DFT results

| compound | symmetry | system | theory | remark | result |
|---|---|---|---|---|---|
| bcc rubidium | - | - | PBEsol+SOC | - | DOS within ~0.2 eV of E_F 0.890 states/eV per atom; average v_F 7.289 10⁵ m/s |
| D022 titanium trialuminide | I4/mmm, no. 139 | +2% uniaxial strain parallel to [110] | DFT (PBE) | - | DOS within ~0.2 eV of E_F 0.477 states/eV per atom; average v_F 4.338 10⁵ m/s; strain energy 4.438 meV atom⁻¹; tension-positive uniaxial stress 4.707 GPa |
| niobium monocarbide | P-6m2, no. 187 | - | DFT (PBE) | - | DOS within ~0.2 eV of E_F 0.822 states/eV per atom; average v_F 3.637 10⁵ m/s |
| InAg | P-6m2, no. 187 | - | DFT (r2SCAN) | - | DOS within ~0.2 eV of E_F 0.261 states/eV per atom; average v_F 12.17 10⁵ m/s; Drude plasma energy ħω_p averaged over directions 7.572 eV; Drude plasma frequency for light polarized in the basal plane 7.645 eV; c-axis Drude plasma frequency 7.424 eV; ⟨ρλ⟩ (orientational average) 11.50 10⁻¹⁶ Ω m² |
| TiHfGe2Si2 | F222, no. 22 | (110) facet, film thickness 6.5 Å | DFT (PBE) | - | DOS within ~0.2 eV of E_F 0.468 states/eV per atom |
| Fe2EuPAs | I4mm, no. 107 | -2.4% uniaxial strain parallel to [100] | r²SCAN+rVV10 | doubtful | DOS within ~0.2 eV of E_F 0.853 states/eV per atom; spin polarization ratio near the Fermi energy 21.19 % |
| ZrSiO | P4/nmm, no. 129 | - | DFT (PBEsol) | - | DOS within ~0.2 eV of E_F 0.187 states/eV per atom; G_Hill 120.9 GPa; Young's modulus (Voigt–Reuss–Hill average) 298.3 GPa; second-order elastic constant C11 337.4 GPa; second-order elastic constant C12 114.7 GPa; second-order elastic constant C13 86.42 GPa |
| AlMo3 | Pm-3m, no. 221 | with the lattice vectors of Mo3Ni | DFT (PBEsol) | - | DOS within ~0.2 eV of E_F 0.746 states/eV per atom; average v_F 4.687 10⁵ m/s; Drude plasma energy ħω_p averaged over directions 6.247 eV; ⟨ρλ⟩ (orientational average) 6.949 10⁻¹⁶ Ω m² |
| RuLaSi3 | I4mm, no. 107 | - | DFT (PBE) | - | DOS within ~0.2 eV of E_F 0.366 states/eV per atom |
| AlRuTaTi | P4mm, no. 99 | - | LDA+SOC | - | DOS within ~0.2 eV of E_F 1.081 states/eV per atom; average v_F 2.491 10⁵ m/s |
| B2 LaMg | - | +2% uniaxial strain parallel to [001] | DFT (r2SCAN) | - | DOS within ~0.2 eV of E_F 1.021 states/eV per atom; average v_F 3.460 10⁵ m/s; Drude plasma energy ħω_p averaged over directions 3.582 eV; Drude plasma frequency for light polarized in the basal plane 3.519 eV; c-axis Drude plasma frequency 3.705 eV; ⟨ρλ⟩ (orientational average) 15.68 10⁻¹⁶ Ω m² |
| B1 scandium monosulfide | - | at 7.5 gigapascals | DFT (PBE) | - | DOS within ~0.2 eV of E_F 0.467 states/eV per atom; average v_F 7.947 10⁵ m/s |